First-principles data

crystal	method	result
BaNbO3(110) [Pm-3m] on an AlWO4(20-1) [C2/m] substrate	r2SCAN+rVV10	shortest interatomic distance across the interface 1.94 Å; interface dipole Δ -2.69 eV
TaB2(10-11) [P6/mmm] on a PdSe2(001) [Pbca] substrate	r2SCAN+rVV10	shortest interatomic distance across the interface 2.02 Å; interface dipole Δ -0.358 eV
P213 PtAl(100) on I41md NbAs(001)	r2SCAN+rVV10	shortest interatomic distance across the interface 2.68 Å
Al(100) [Fm-3m] on an AlSb(100) [F-43m] substrate, coincidence cell 2	r2SCAN+rVV10	shortest interatomic distance across the interface 2.73 Å; interface dipole Δ -0.959 eV
Sb(0001) [R-3m] on a MgTiO3(0001) [R-3] substrate	r2SCAN+rVV10	shortest interatomic distance across the interface 3.11 Å; interface dipole Δ 0.0119 eV
P63/mmc V2AlC(0001) on Fm-3m Ar(100)	r2SCAN+rVV10	shortest interatomic distance across the interface 3.96 Å; interface dipole Δ 0.20 eV
Pm-3m PdCu3(100) on R-3m CuAlO2(01-12)	r2SCAN+rVV10	shortest interatomic distance across the interface 2.06 Å; interface dipole Δ 0.515 eV
PtTe(0001) [R-3m] on a SrS2(112) [I4/mcm] substrate	r2SCAN+rVV10	shortest interatomic distance across the interface 3.09 Å; interface dipole Δ 0.719 eV
HfTe3(001) [P2_1/m] on a Ga2Te5(121) [I4/m] substrate	r2SCAN+rVV10	shortest interatomic distance across the interface 3.60 Å; interface dipole Δ -0.20 eV
CoGe2(111) [Cmce] on a BeTe(100) [F-43m] substrate, coincidence cell 2	r2SCAN+rVV10	shortest interatomic distance across the interface 2.16 Å; interface dipole Δ -0.532 eV
SiC2N4(111) [Pn-3m] on a MoTe2(0001) [P6_3/mmc] substrate	r2SCAN+rVV10	shortest interatomic distance across the interface 2.67 Å
Cu(111) [Fm-3m] on a CaB2O4(101) [Pbcn] substrate	r2SCAN+rVV10	shortest interatomic distance across the interface 1.98 Å; interface dipole Δ 1.09 eV
MoSi2(110) [I4/mmm] on a BeTe(110) [F-43m] substrate	r2SCAN+rVV10	shortest interatomic distance across the interface 2.38 Å; interface dipole Δ -0.365 eV
Mg(0001) [P6_3/mmc] on an Al2TiO5(010) [Cmcm] substrate	r2SCAN+rVV10	shortest interatomic distance across the interface 1.95 Å; interface dipole Δ -0.846 eV
Fm-3m La(111) on R-3m LaCuO2(01-12)	r2SCAN+rVV10	shortest interatomic distance across the interface 2.28 Å; interface dipole Δ 0.85 eV
Ag2F(10-10) [P-3m1] on a BaTiO3(100) [P4mm] substrate	r2SCAN+rVV10	shortest interatomic distance across the interface 1.95 Å; interface dipole Δ 0.31 eV
HoTe(100) [Fm-3m] on an As2Te3(001) [C2/m] substrate	r2SCAN+rVV10	shortest interatomic distance across the interface 2.83 Å; interface dipole Δ -0.74 eV
FeRh(110) [Pm-3m] on a Xe(110) [Fm-3m] substrate	r2SCAN+rVV10	shortest interatomic distance across the interface 3.27 Å; interface dipole Δ 0.806 eV
C(0001) [P6_3/mmc] on a BaSnO3(100) [Pm-3m] substrate	r2SCAN+rVV10	shortest interatomic distance across the interface 3.22 Å; interface dipole Δ -0.911 eV
Pt2Si(112) [I4/mmm] on a Bi2O2Se(103) [I4/mmm] substrate	r2SCAN+rVV10	shortest interatomic distance across the interface 1.74 Å
Ag2F(01-11) [P-3m1] on a C(110) [Fd-3m] substrate	r2SCAN+rVV10	shortest interatomic distance across the interface 2.27 Å
Ni3S2(21-31) [R32] on a Ba4As2O(101) [I4/mmm] substrate, coincidence cell 2	r2SCAN+rVV10	shortest interatomic distance across the interface 2.32 Å; interface dipole Δ 3.17 eV
Cmcm LaRh(001) on Pnma MoO3(100)	r2SCAN+rVV10	shortest interatomic distance across the interface 2.01 Å; interface dipole Δ -4.03 eV
Pmmn Cu3Ge(001) on P63mc GaN(10-10)	r2SCAN+rVV10	shortest interatomic distance across the interface 2.00 Å; interface dipole Δ -0.111 eV
RuO2(100) [P4_2/mnm] on a WO3(001) [P4/nmm] substrate	r2SCAN+rVV10	shortest interatomic distance across the interface 1.90 Å; interface dipole Δ -0.89 eV
V2B3(010) [Cmcm] on a GeO2(110) [P4_2/mnm] substrate	r2SCAN+rVV10	shortest interatomic distance across the interface 2.11 Å; interface dipole Δ -1.97 eV
Ta3B2(100) [P4/mbm] on a SnO2(100) [P4_2/mnm] substrate, coincidence cell 2	r2SCAN+rVV10	shortest interatomic distance across the interface 1.39 Å; interface dipole Δ -1.90 eV
I4/m Nb5Se4(110) on Ia-3 In2O3(110)	r2SCAN+rVV10	shortest interatomic distance across the interface 2.10 Å; interface dipole Δ -0.59 eV
Cu2O(110) [Pn-3m] on an InOF(101) [Fddd] substrate	r2SCAN+rVV10	shortest interatomic distance across the interface 1.84 Å
InPO4(001) [Cmcm] on a Cu3TaS4(110) [P-43m] substrate	r2SCAN+rVV10	shortest interatomic distance across the interface 1.86 Å; interface dipole Δ -0.82 eV
Cmcm FeAl6(111) on I41/amd TaBO4(110)	r2SCAN+rVV10	shortest interatomic distance across the interface 1.78 Å; interface dipole Δ -0.83 eV
Ag(111) [Fm-3m] on an Ag2ZnSiS4(010) [Pc] substrate	r2SCAN+rVV10	shortest interatomic distance across the interface 2.53 Å; interface dipole Δ -0.553 eV